Crystal  Symmetry  Method  Remark  avg. m<sub>h</sub>* at the HSE06 level [m_0]
Zn<sub>2</sub>Sn<sub>2</sub>AsP<sub>3</sub>  C2, monoclinic  HSE06 with spin-orbit coupling where it matters, averaged at 300 K, over all directions  -  0.41
Y<sub>2</sub>Cr<sub>2</sub>O<sub>7</sub>  I4<sub>1</sub>/a, tetragonal  HSE06 with spin-orbit coupling where it matters, averaged at 300 K, over all directions  without spin-orbit coupling  4.13